compound; symmetry; theory; result
MoSBr3; C2/c, #15; r2SCAN+U+rVV10; "nearest-neighbour spacing d(S–S) 2.01 Å; d_NN(Mo–S) 2.45 Å; d_NN(Mo–Br) 2.53 Å"
HgS; Pmn21, #31; r2SCAN+rVV10; d_NN(Hg–S) 2.43 Å
NbV3W4; P4/mmm, #123; DFT-r2SCAN; "d_NN(V–W) 2.67 Å; d_NN(Nb–W) 2.71 Å"
Ca4As3; I-43d, #220; r2SCAN+rVV10; d_NN(Ca–As) 2.96 Å
Y2Pd5Ga5; Pmmm; DFT-r2SCAN; "d_NN(Pd–Ga) 2.57 Å; d_NN(Y–Pd) 2.89 Å"
SrEuAg2Te2F2; P4mm, #99; DFT-r2SCAN; "d_NN(Sr–F) 2.52 Å; d_NN(Eu–F) 2.54 Å; d_NN(Ag–Te) 2.90 Å"
Sr3CaMg4; P4/mmm, #123; DFT-r2SCAN; "d_NN(Ca–Mg) 3.45 Å; d_NN(Sr–Mg) 3.62 Å"
Ba6Ag5Sn; Immm, #71; DFT-r2SCAN; "d_NN(Ba–Ag) 3.54 Å; d_NN(Ba–Sn) 3.57 Å"
Co3Ga3Ge; R-3m, #166; DFT-r2SCAN; "d_NN(Co–Ga) 2.44 Å; d_NN(Co–Ge) 2.44 Å"
KCeGeS4; P21; r2SCAN+rVV10; "d_NN(Ge–S) 2.18 Å; d_NN(Ce–S) 2.87 Å; d_NN(K–S) 3.21 Å"
RbSnSb; R3m, #160; r2SCAN+rVV10; "d_NN(Sn–Sb) 2.91 Å; d_NN(Rb–Sb) 3.70 Å"
Hf8C4N; R-3m, #166; DFT-r2SCAN; "d_NN(Hf–C) 2.26 Å; d_NN(Hf–N) 2.30 Å"
Gd2GeI2; P-3m1, #164; r2SCAN+rVV10; "d_NN(Gd–Ge) 2.92 Å; d_NN(Gd–I) 3.17 Å"
C6H2Br2N2O; P212121, #19; r2SCAN+rVV10; "d_NN(C–H) 1.08 Å; d_NN(C–N) 1.32 Å; d_NN(O–N) 1.36 Å; nearest-neighbour spacing d(C–C) 1.37 Å; d_NN(C–Br) 1.87 Å"
KBeCrS3; Cmcm; DFT-r2SCAN; "d_NN(Be–S) 2.07 Å; d_NN(Cr–S) 2.43 Å; d_NN(K–S) 3.18 Å"
Ta2Ni3Ga; P63/mmc; DFT-r2SCAN; "nearest-neighbour spacing d(Ni–Ni) 2.37 Å; d_NN(Ni–Ga) 2.41 Å; d_NN(Ta–Ni) 2.78 Å"